How well do first-principles methods describe pyrite-type PtSb2 (Pa-3)?

Density. Calculations give 11 g/cm³ with LDA, 10.72 g/cm³ with r2SCANh, 10.37 g/cm³ with PBE, 10.59 g/cm³ with r2SCAN, 10.81 g/cm³ with PBEsol and 10.71 g/cm³ with r2SCAN+rVV10. Experiment gives 10.964 g/cm³ (300 K), 10.91 g/cm³ (geversite, from X-ray cell) and 10.97 g/cm³ (geversite, X-ray density).

C12. Calculations give 56.5 GPa with HSE06, 55.3 GPa with PBE0, 58.6 GPa with SCAN, 53.8 GPa with r2SCAN, 63.2 GPa with HSEsol, 58 GPa with r2SCAN0, 61.2 GPa with AM05, 64.32 GPa with PBEsol, 55.8 GPa with optB86b-vdW, 56.8 GPa with r2SCAN+D4, 68.15 GPa with PET-OMAD-S (machine-learned potential), 55 GPa with vdW-DF3-opt2, 51.8 GPa with PBE and 66.1 GPa with LDA. Experiment gives 68 GPa (pyrite, single crystal, 298 K, ultrasonic pulse-echo).

Lattice constant a. Calculations give 6.628 Å with LAK, 6.459 Å with PBEsol, 6.517 Å with optB86b-vdW, 6.461 Å with PBE0, 6.456 Å with HSE06, 6.478 Å with r2SCAN+rVV10, 6.503 Å with r2SCAN, 6.37 Å with HSE06+D3, 6.465 Å with OFR2, 6.414 Å with HSEsol, 6.639 Å with rVV10, 6.547 Å with PBE, 6.421 Å with LDA and 6.52 Å with vdW-DF3-opt2. In the lab it is 6.428 Å and 6.44 Å (pyrite type).

Debye temperature. Calculations give 224 K with vdW-DF2, 299 K with r2SCAN, 304 K with r2SCAN+D3, 267 K with PBE, 302 K with r2SCAN+rVV10, 263 K with optB88-vdW, 271 K with vdW-DF3-opt2, 308 K with HSE06, 281 K with PBEsol, 321 K with PBE0, 281 K with AM05, 302 K with r2SCAN+D4, 279 K with LAK and 289 K with LDA. Experiment gives 325 K (single crystal, 300 K, calorimetric, approximate, n-type, n = 2.26e18 cm-3 at 77 K, heat capacity) and 330 K (pyrite, single crystal, 0 K, calorimetric, approximate).

C11. Calculations give 271 GPa with PBE0, 184.2 GPa with PET-OMAD-S (machine-learned potential), 244.9 GPa with r2SCAN, 245 GPa with MS2, 205 GPa with optB88-vdW, 207.2 GPa with PBE, 235.7 GPa with PBEsol, 252 GPa with r2SCAN+D4, 244 GPa with revPBE+D3, 259 GPa with HSE06, 290 GPa with HSE06+D3, 251 GPa with LDA, 186 GPa with BEEF-vdW and 245 GPa with OFR2. Experiment gives 260 GPa (pyrite, single crystal, 298 K, ultrasonic pulse-echo).

Heat capacity at 300 K. Calculations give 72.96 J/(K mol PtSb2) with PBEsol and 72.75 J/(K mol PtSb2) with PET-OMAD-S (machine-learned potential). In the lab it is 68.6 J/(mol K) (heat capacity, 298.15 K).